First-principles data

Sr2Cu2Sn in C2/c
functional: r2SCAN
absorption of a small sphere in water (400 to 700 nm): 25 μm²/μm³
absorption of a small sphere in water (700 to 1350 nm): 5.3 μm²/μm³

AuC<sub>2</sub>STi<sub>4</sub> in P-6m2
functional: r2SCAN
absorption of a small sphere in water (400 to 700 nm): 17 μm²/μm³
absorption of a small sphere in water (700 to 1350 nm): 5.5 μm²/μm³

AgAuCa in Pnma
functional: r2SCAN
absorption of a small sphere in water (400 to 700 nm): 30 μm²/μm³
absorption of a small sphere in water (700 to 1350 nm): 6.1 μm²/μm³

As<sub>2</sub>Cu<sub>2</sub>Sr in P4/nmm
functional: r2SCAN
absorption of a small sphere in water (400 to 700 nm): 16 μm²/μm³
absorption of a small sphere in water (700 to 1350 nm): 10 μm²/μm³

CaMnNiP2 in I-4m2
functional: r2SCAN
absorption of a small sphere in water (400 to 700 nm): 16 μm²/μm³
absorption of a small sphere in water (700 to 1350 nm): 7.3 μm²/μm³

Zr6Ir5Cu in Immm
functional: r2SCAN
absorption of a small sphere in water (400 to 700 nm): 17 μm²/μm³
absorption of a small sphere in water (700 to 1350 nm): 4.9 μm²/μm³

BaBiMgO<sub>6</sub>Sr in F-43m
functional: r2SCAN
absorption of a small sphere in water (400 to 700 nm): 1.9 μm²/μm³
absorption of a small sphere in water (700 to 1350 nm): 14 μm²/μm³

Ga<sub>4</sub>InLa<sub>2</sub>Pd<sub>3</sub> in P-4m2
functional: r2SCAN
absorption of a small sphere in water (400 to 700 nm): 23 μm²/μm³
absorption of a small sphere in water (700 to 1350 nm): 5.9 μm²/μm³

La<sub>5</sub>Mg<sub>2</sub>Y in I4/mmm
functional: r2SCAN
absorption of a small sphere in water (400 to 700 nm): 17 μm²/μm³
absorption of a small sphere in water (700 to 1350 nm): 4.2 μm²/μm³

As<sub>3</sub>Ca<sub>2</sub>GeIr<sub>4</sub> in P-4m2
functional: r2SCAN
absorption of a small sphere in water (400 to 700 nm): 21 μm²/μm³
absorption of a small sphere in water (700 to 1350 nm): 5.9 μm²/μm³

Al<sub>4</sub>PdRh<sub>3</sub> in P4/mmm
functional: r2SCAN
absorption of a small sphere in water (400 to 700 nm): 24 μm²/μm³
absorption of a small sphere in water (700 to 1350 nm): 6.5 μm²/μm³

Zr3Cu2Zn in Cmmm
functional: r2SCAN
absorption of a small sphere in water (400 to 700 nm): 17 μm²/μm³
absorption of a small sphere in water (700 to 1350 nm): 5.9 μm²/μm³

HfN<sub>6</sub>Nb<sub>3</sub>Sc<sub>2</sub> in C2/m
functional: r2SCAN
absorption of a small sphere in water (400 to 700 nm): 34 μm²/μm³
absorption of a small sphere in water (700 to 1350 nm): 3.3 μm²/μm³

ScNiRhPt in Pmmm
functional: r2SCAN
absorption of a small sphere in water (400 to 700 nm): 11 μm²/μm³
absorption of a small sphere in water (700 to 1350 nm): 4.6 μm²/μm³

La<sub>5</sub>OSeSn<sub>2</sub> in P4/mmm
functional: r²SCAN+rVV10
absorption of a small sphere in water (400 to 700 nm): 20 μm²/μm³
absorption of a small sphere in water (700 to 1350 nm): 8.4 μm²/μm³

HfPd<sub>3</sub> in R-3m
functional: r2SCAN
absorption of a small sphere in water (400 to 700 nm): 7.6 μm²/μm³
absorption of a small sphere in water (700 to 1350 nm): 2.8 μm²/μm³

Ba5Au2Zn5 in C2/m
functional: r2SCAN
absorption of a small sphere in water (400 to 700 nm): 37 μm²/μm³
absorption of a small sphere in water (700 to 1350 nm): 7.0 μm²/μm³

CoNiPt6 in P4/mmm
functional: r2SCAN
absorption of a small sphere in water (400 to 700 nm): 11 μm²/μm³
absorption of a small sphere in water (700 to 1350 nm): 2.6 μm²/μm³

Ga<sub>5</sub>PdRu<sub>4</sub> in P4/mmm
functional: r2SCAN
absorption of a small sphere in water (400 to 700 nm): 17 μm²/μm³
absorption of a small sphere in water (700 to 1350 nm): 9.4 μm²/μm³

Bi<sub>2</sub>Pd<sub>3</sub>S<sub>2</sub> in I2<sub>1</sub>3
functional: r2SCAN
absorption of a small sphere in water (400 to 700 nm): 16 μm²/μm³
absorption of a small sphere in water (700 to 1350 nm): 5.7 μm²/μm³

B<sub>5</sub>Ir<sub>2</sub>Mo<sub>2</sub>Pt in Imm2
functional: r2SCAN
absorption of a small sphere in water (400 to 700 nm): 12 μm²/μm³
absorption of a small sphere in water (700 to 1350 nm): 4.9 μm²/μm³

SnTeY<sub>2</sub> in R-3m
functional: r²SCAN+rVV10
absorption of a small sphere in water (400 to 700 nm): 15 μm²/μm³
absorption of a small sphere in water (700 to 1350 nm): 6.2 μm²/μm³

AgAu<sub>3</sub>Ca<sub>3</sub> in Imm2
functional: r2SCAN
absorption of a small sphere in water (400 to 700 nm): 33 μm²/μm³
absorption of a small sphere in water (700 to 1350 nm): 7.5 μm²/μm³

PdPtY<sub>2</sub> in P2<sub>1</sub>/m
functional: r2SCAN
absorption of a small sphere in water (400 to 700 nm): 20 μm²/μm³
absorption of a small sphere in water (700 to 1350 nm): 7.7 μm²/μm³